DFT results

formula  space group  functional  remark  result
orthorhombic FeLuO3  No. 62  PBE+U  in its own antiferromagnetic order  magnetic moment 0.00 μB/formula unit
Ni3LiO6  No. 12  r2SCAN+U  the magnetic order is undecided  total magnetic moment per formula unit 1.0 μB
ZnGd2BaO5  No. 62  r2SCAN  the magnetic order is undecided  magnetic moment per formula unit 0.00 μB
GaMnGe  No. 139  rVV10+SOC  -  total magnetic moment 1.59 μB per formula unit
WTeSe  No. 58  r2SCAN+rVV10  -  total magnetic moment 0.00 μB per formula unit
GaTm3N  No. 221  r2SCAN  4f moments left out  net moment 0.00 μB/formula unit
Mn3Mo3B8  No. 25  r2SCAN  the magnetic order is undecided  total spin moment per formula unit 0.00 μB
BaI4  No. 4  r2SCAN  -  net moment per formula unit 0.00 μB
Al2AgLiS4  No. 82  r2SCAN  -  magnetic moment per formula unit 0.00 μB
Ge2SeS2  No. 14  r2SCAN  -  net moment 0.00 μB/formula unit
W16NbTa15O87Te  No. 8  r2SCAN+rVV10  -  total spin moment per formula unit 0.00 μB
Mn2Fe8C  Pmma  r2SCAN  -  magnetic moment per formula unit 26.78 μB
HgMgBa4P4  No. 8  r2SCAN+rVV10  -  total spin moment 0.00 μB per formula unit
Ge2Sb2Te2S3  No. 164  HSE06+D3  -  magnetic moment per formula unit 0.00 μB
In2CuNa2  No. 166  r2SCAN  -  magnetic moment 0.00 μB per formula unit
SnCuO3  No. 155  r2SCAN+rVV10  another spin order may be lower  net moment 1.0 μB/formula unit
GaInCu4Fe2  No. 123  PBEsol+SOC  another spin order may be lower  total spin moment 5.05 μB/formula unit
Au3Pt2Cr3  No. 65  LDA  not the ground state  total magnetic moment per formula unit 11.25 μB
Ga2InN3  No. 36  r2SCAN+rVV10  -  net magnetic moment 0.00 μB/formula unit
Ni3TeO6  No. 146  rVV10  -  total spin moment per formula unit 2.0 μB
V2CaBaO7  No. 14  r2SCAN+U  -  total magnetic moment 0.00 μB/formula unit
Co3Ta  No. 59  HISS  another spin order may be lower  total spin moment 4.06 μB per formula unit
Be4MoTiC4  No. 194  r2SCAN  -  magnetic moment 0.00 μB per formula unit
AlLuF6  No. 148  r2SCAN  -  magnetic moment 0.00 μB/formula unit
Ba3Zr2S7  Pnma  r2SCAN+rVV10  -  magnetic moment 0.00 μB/formula unit
Pt5Cu4Ge  P4/m  r2SCAN  -  net magnetic moment 0.00 μB/formula unit
Zn4Pd13Gd6  No. 229  PBE+U  another spin order may be lower  magnetic moment 43.29 μB per formula unit
NiZr2P2  No. 194  r2SCAN  -  net moment m per formula unit 0.00 μ_B
Ir2CaO5  No. 63  r2SCAN  -  total magnetic moment 0.00 μB per formula unit
TiAl2Te5  No. 12  r2SCAN+rVV10  the magnetic order is undecided  total spin moment per formula unit 0.23 μB
Mn2MgSe2Te  No. 44  TM  not the ground state  magnetic moment 10.00 μB/formula unit
V2GaO5  No. 2  r2SCAN  -  total magnetic moment 0.00 μB/formula unit